Simulation summary

Task: estimate the r²SCAN result for rhombohedral Mg2ScTaO6 [#146].
Answer: elastic constant (C11) 314 GPa, elastic constant (C12) 126 GPa, elastic constant (C13) 101 GPa, elastic constant (C33) 281 GPa, elastic constant (C44) 94.3 GPa and elastic constant (C14) 8.1 GPa

Q: What does PET-OMat-S (machine-learned potential) give for the (10-10) surface of MgCuP [P-62m] (10.9 Å film)?
A: The surface energy is 1.0 J/m2.

Task: estimate the HSE result for an O vacancy defect in ordered Hf0.5Zr0.5O2 [#7] (ordered alloy phase).
Answer: transition level above valence band (+2/+1) 3.74 eV, transition level below conduction band (+2/+1) 1.85 eV, transition level above valence band (+1/0) 3.85 eV, transition level below conduction band (+1/0) 1.73 eV, transition level above valence band (0/-1) 5.10 eV and transition level below conduction band (0/-1) 0.48 eV

Q: What does HSE give for monoclinic C6H18Cl2O6P2Pd [#9]?
A: The calculated band gap is 4.5 eV.

Task: estimate the r²SCAN result for Zr6Pb2O [P4/mnc].
Answer: energy of formation -0.8 eV/atom

Task: estimate the PBEsol+DMFT at 600 K with a fixed double counting, paramagnetic result for L12 Fe3Ge.
Answer: paramagnet's gap by DMFT 0.0 eV, largest instantaneous local moment along one axis by DMFT 2.30 μB and paramagnet's largest lasting local moment along one axis by DMFT 1.73 μB

Task: estimate the HSE result for SrPdSi3 [I4mm].
Answer: lowest optical phonon at the zone centre (negative if imaginary) 128.2 cm⁻¹

Q: What does r²SCAN with HSE06 band edges give for Al replacing Si in sanbornite (BaSi2O5) (at the allowed chemical potentials that minimize its formation energy)?
A: The formation energy with Fermi level at valence band top (charge +1) is 2.11 eV, the formation energy with Fermi level at valence band top (charge 0) is 2.21 eV and the formation energy with Fermi level at valence band top (charge -1) is 3.89 eV.

Task: estimate the r²SCAN+rVV10 result for amorphous 66.4Ta2O5·27.6TiO2·6Nb2O5 (remark: a learned potential made the glass).
Answer: density 6.84 g/cm³

Q: What does r²SCAN give for Ta2CoRh [P4/mmm]?
A: The states at Fermi level with spin-orbit coupling is 0.61 per eV per atom and the cohesive energy with spin-orbit coupling is 6.53 eV/atom.

Q: What does rev-vdW-DF2 give for Ti3CrSe8 [P-3m1]?
A: The net moment is 0.2 μB/atom.

Task: estimate the r²SCAN result for hexagonal NbCo3B2 [#191].
Answer: permittivity at 633 nm (ε1) -3.2 and permittivity at 633 nm (ε2) 23

Task: estimate the r²SCAN+rVV10 with HSE06 band edges result for HfSe2 on ZrS2 (remark: this method failed a lab check: barrier for holes).
Answer: hole barrier from the lower sheet into the upper -1.096 eV

Task: estimate the r²SCAN result for monoclinic Ca6La6NiGe11 [#11].
Answer: calculated band gap 0.0 eV

Q: What does r²SCAN+U give for tetragonal Fr2MoOF5 [#107]?
A: The effective density of valence states at 300 K is 2e+21 per cm³, the distance to the next valence band of its spin is 2.39 eV and the distance to the valence top of the other spin is 2.48 eV.

Q: What does HSE06 + spin-orbit coupling give for electrons as charge carriers in tetragonal HgBeSe2 [#122]?
A: The Seebeck coefficient at 600 K (doping 1e+18 per cm³) is -350 μV/K, the Seebeck coefficient at 600 K (doping 1e+19 per cm³) is -168 μV/K and the Seebeck coefficient at 600 K (doping 1e+20 per cm³) is -54 μV/K.

Task: estimate the HSE result for Sc2Ni9Ga [P4/mmm] (remark: doubtful: the cells may be in different spin or electronic states, so their differences needn't come from the stated change).
Answer: net moment 0.3 μB/atom

Q: What does r²SCAN+rVV10 give for hexagonal La4P3Te [#194]?
A: The states at Fermi level with spin-orbit coupling is 0.24 per eV per atom.

Q: What does r²SCAN give for CuCNH2S2 [P212121]?
A: The electron mass (along a) is 0.97 m_e, the electron mass (along c) is 2.5 m_e and the electron mass (along b) is 4.9 m_e.

Q: What does HSE give for a (110)-oriented orthorhombic Sb2Te2S surface [#62] (Te termination above Te, Sb and Sb, from the bulk band edges)?
A: The surface ionization energy is 5.1 eV.

Task: estimate the r²SCAN result for monoclinic ordered K0.75Na0.25AgNO3F [#6].
Answer: volume 15 Å³/atom

Task: estimate the HSE06 + spin-orbit coupling result for the InxGa1−xAs (x = 0.625)–AlSb heterointerface, coherently strained to (110)-oriented GaSb.
Answer: electron barrier from the first layer into the second 1.50 eV, hole barrier from the first layer into the second -0.122 eV, calculated first layer's gap 0.0549 eV and calculated second layer's gap 1.43 eV

Task: estimate the SevenNet-l3i5+D3(BJ) (machine-learned potential) result for rhombohedral ordered In0.8Ga0.2P0.4Sb0.6 [#160] (-2% equibiaxial strain in (0001)).
Answer: energy relative to the unstrained cell 6.342 meV/atom and mean in-plane stress, positive in tension -1.753 GPa

Q: What does r²SCAN+rVV10 give for orthorhombic ordered CsBr0.25Cl0.75 [#65]?
A: The mean Bader charge (Cs) is 0.85 e, the mean Bader charge (Br) is -0.83 e and the mean Bader charge (Cl) is -0.86 e.

Task: estimate the r²SCAN+U result for trigonal MgZnNiTi3O9 [#143].
Answer: effective density of valence states at 300 K 6.5e+20 per cm³, distance to the next valence band of its spin 0.00 eV and distance to the valence top of the other spin 0.05 eV

Task: estimate the vdW-DF3-opt2 result for CaMoO3 [Pbcm].
Answer: density 5.19 g/cm³, energy above competing phases 57 meV/atom and states at Fermi level 0.52 per eV per atom
Experiment gives CaMoO3 (perovskite type, Pnma) a density of 5.171 g/cm³ (X-ray cell volume).

Task: estimate the r²SCAN+D4 result for orthorhombic PdSe2 [#61].
Answer: calculated band gap 0.2 eV
When it is measured, the band gap is 0.4 eV (thermal gap).

Task: estimate the r²SCAN result for hexagonal V4CoAuC2 [#187].
Answer: states at the Fermi level per eV per atom of its element (V 3d) 1.10, states at the Fermi level per eV per atom of its element (Co 3d) 0.61, states at the Fermi level per eV per atom of its element (Au 5d) 0.13 and states at the Fermi level per eV per atom of its element (C 2p) 0.052

Q: What does r²SCAN give for tetragonal Na2SrNpF8 [#119]?
A: The calculated least direct gap is 1.78 eV and the calculated band gap with spin-orbit coupling is 1.54 eV.

Task: estimate the r²SCAN with HSE06 band edges result for interstitial As in alpha-Al2O3 [R-3c] (in the growth that favours it most).
Answer: formation energy with Fermi level at valence band top (charge +5) -5.89 eV, formation energy with Fermi level at valence band top (charge 0) 13.61 eV, formation energy with Fermi level at valence band top (charge -1) 18.21 eV and formation energy with Fermi level at valence band top (charge -2) 24.71 eV

Task: estimate the r²SCAN+rVV10 with HSE06 band edges result for Fm-3m CaS(100) on P63/m LaBr3(10-11).
Answer: valence offset (film less substrate) 1.31 eV and conduction offset (film less substrate) 0.303 eV

Task: estimate the r²SCAN result for crystalline CrNb on amorphous ZrO2 with 7 O/nm² between them (remark: a learned potential made the glass).
Answer: work function of the parted electrode 5.243 eV and unrelaxed work of separation 3.722 J/m²